* Co1 Pt7 (I4/mmm), (001) plane strained biaxially by +1.6%: PBEsol+DMFT largest lasting moment of a d shell in the paramagnet 1.788 μB, largest instantaneous moment of a d shell 1.987 μB
* Fe1 In3 Zr2 (P63/mmc), fixed Zr2FeAl3 cell: PBEsol+DMFT largest lasting moment of a d shell in the paramagnet 0.808 μB, largest instantaneous moment of a d shell 1.913 μB, mass enhancement of the quasiparticles 1.391
* Bi2 Ru1 (Pnnm): PBEsol+DMFT largest lasting moment of a d shell in the paramagnet 0.090 μB, largest instantaneous moment of a d shell 1.438 μB, mass enhancement of the quasiparticles 1.146
* cobalt digermanide (P42/mnm), (001) plane strained biaxially by +1%: PBEsol+DMFT largest lasting moment of a d shell in the paramagnet 0.190 μB, largest instantaneous moment of a d shell 1.352 μB, mass enhancement of the quasiparticles 1.279
* chromous oxide (P42/mmc): PBEsol+DMFT largest lasting moment of a d shell in the paramagnet 3.736 μB, largest instantaneous moment of a d shell 3.824 μB
* C6H18Cr2N12 (R-3), at 2 GPa: PBEsol+DMFT largest lasting moment of a d shell in the paramagnet 3.099 μB, largest instantaneous moment of a d shell 3.260 μB
* zinc diarsenide (P21/c), Ni-for-Zn substitution (Ni_{Zn}) (site 1 of 2), 1-in-8 replacement: PBEsol+DMFT largest lasting moment of a d shell in the paramagnet 0.017 μB, largest instantaneous moment of a d shell 0.583 μB
* Mn1 Ni1 Pd6 S8 (P2/m): PBEsol+DMFT largest lasting moment of a d shell in the paramagnet 4.112 μB, largest instantaneous moment of a d shell 4.206 μB
* Sc2 Ti1 Zn6 (P6/mmm): PBEsol+DMFT largest lasting moment of a d shell in the paramagnet 0.626 μB, largest instantaneous moment of a d shell 1.832 μB, mass enhancement of the quasiparticles 1.287
* C1 Ga1 V2 (P63/mmc), Sc-for-Ga substitution (Sc_{Ga}), 1-in-8 replacement: PBEsol+DMFT largest lasting moment of a d shell in the paramagnet 0.197 μB, largest instantaneous moment of a d shell 1.802 μB
* Fe2 Ni3 Pd4 (C2/m): PBEsol+DMFT largest lasting moment of a d shell in the paramagnet 2.813 μB, largest instantaneous moment of a d shell 2.953 μB
* ErMnFe4 (F-43m): PBEsol+DMFT largest lasting moment of a d shell in the paramagnet 3.571 μB, largest instantaneous moment of a d shell 3.725 μB
* Mn3CoFe6Ni6 (I4mm), -1.5% uniaxial strain along [001]: PBEsol+DMFT largest lasting moment of a d shell in the paramagnet 3.005 μB, largest instantaneous moment of a d shell 3.308 μB
* Ba3 Ni1 O4 (R-3c): PBEsol+DMFT largest lasting moment of a d shell in the paramagnet 1.883 μB, largest instantaneous moment of a d shell 1.927 μB
* TiVS2Se2 (P-3m1), on the lattice of HfVS2Se2: PBEsol+DMFT largest lasting moment of a d shell in the paramagnet 0.898 μB, largest instantaneous moment of a d shell 1.992 μB, mass enhancement of the quasiparticles 1.873
* Co1 La1 Pt1 (Imma): PBEsol+DMFT largest lasting moment of a d shell in the paramagnet 0.567 μB, largest instantaneous moment of a d shell 1.537 μB, mass enhancement of the quasiparticles 1.869
* Al1 Ni3 S4 (I-42m): PBEsol+DMFT largest lasting moment of a d shell in the paramagnet 0.293 μB, largest instantaneous moment of a d shell 1.104 μB, mass enhancement of the quasiparticles 1.673
* Mg1 Mo1 N2 (P63/mmc), Ca-for-Mo substitution (Ca_{Mo}), 1-in-8 replacement: PBEsol+DMFT largest lasting moment of a d shell in the paramagnet 0.400 μB, largest instantaneous moment of a d shell 1.700 μB
* Fe2CoNi (P4/mmm), on the lattice of Fe2NiPt: PBEsol+DMFT largest lasting moment of a d shell in the paramagnet 2.298 μB, largest instantaneous moment of a d shell 2.634 μB
* Co5 Ir1 Ni4 (P3m1): PBEsol+DMFT largest lasting moment of a d shell in the paramagnet 0.832 μB, largest instantaneous moment of a d shell 1.632 μB, mass enhancement of the quasiparticles 2.078
* Ni1 Se4 Y5 (I4/m): PBEsol+DMFT largest lasting moment of a d shell in the paramagnet 0.044 μB, largest instantaneous moment of a d shell 1.015 μB, mass enhancement of the quasiparticles 1.022
* Cd3 Fe4 Ge1 (P4/mmm), fixed Fe4Al3Ge cell: PBEsol+DMFT largest lasting moment of a d shell in the paramagnet 1.373 μB, largest instantaneous moment of a d shell 2.010 μB, mass enhancement of the quasiparticles 2.652
* C4H12CuN2O4 (P21/c): PBEsol+DMFT largest lasting moment of a d shell in the paramagnet 0.804 μB, largest instantaneous moment of a d shell 0.910 μB
* H3 Ni1 Zn1 (Pm-3m): PBEsol+DMFT largest lasting moment of a d shell in the paramagnet 0.039 μB, largest instantaneous moment of a d shell 0.941 μB, mass enhancement of the quasiparticles 1.086